Calculated properties

SrTaAsO₆ (P312) by r2SCAN meta-GGA → Raman shift of the strongest line 672 cm^-1, area % of the strongest Raman peak 52, differential Raman cross section per unit volume of the strongest line 300 ×10⁻⁹ per cm per sr, Raman efficiency (total) 570 ×10⁻⁹ per cm per sr, orientationally averaged clamped-ion permittivity 3.61
LaTiNbO6 (C2) by r2SCAN meta-GGA (remark: signs depend on the cell's orientation) → piezoelectric stress constant (e34) 0.10 C m⁻², piezoelectric stress constant (e36) 0.15 C m⁻²
MAX-phase Ta₂GaC, Lu_Ta, 1 in 16 by optPBE-vdW → ΔE_sub -0.23 eV
S2I2O11 (P21/c), N on O's site, site 4e at 0.25 0.22 0.81 by r2SCAN+rVV10 with HSE06 band edges → (+1/0) thermodynamic transition level above the valence band edge 0.75 eV, (+1/0) thermodynamic transition level below the conduction band edge 3.58 eV, (0/-1) thermodynamic transition level above the valence band edge 2.03 eV, (0/-1) thermodynamic transition level below the conduction band edge 2.30 eV
BaRh2Ge2 (I4/mmm) by WC → volume per atom 20.6 A^3/atom
amorphous In34Sn29Zn29Zr8 oxide by r2SCAN+rVV10 (remark: a learned potential made the glass) → site-averaged In Born charge 3.33 e, site-averaged O Born charge -2.17 e, site-averaged Sn Born charge 4.05 e, site-averaged Zn Born charge 2.20 e, site-averaged Zr Born charge 4.97 e
RbCaF3 (Pm-3m) by vdW-DF3-opt2 → modulus of elasticity in shear (isotropic) 29.3 GPa, tensile modulus (isotropic) 74.5 GPa, isotropic Poisson ratio ν 0.269, elastic tensor component C11 118 GPa, elastic tensor component C12 21.6 GPa, elastic tensor component C13 21.6 GPa; vs measured: shear modulus = 27.28 GPa (perovskite, 298 K, Hill average of measured single-crystal constants, ultrasonic pulse), Poisson's ratio = 0.27 (cubic perovskite, 298 K, Hill average of measured single-crystal elastic constants, ultrasonic pulse)
SrInMoF₆ (P-31c) by r2SCAN+U → second-order elastic constant C11 71.8 GPa, second-order elastic constant C12 48.0 GPa, second-order elastic constant C13 22.4 GPa, second-order elastic constant C33 14.4 GPa, second-order elastic constant C44 10.0 GPa, second-order elastic constant C15 3.1 GPa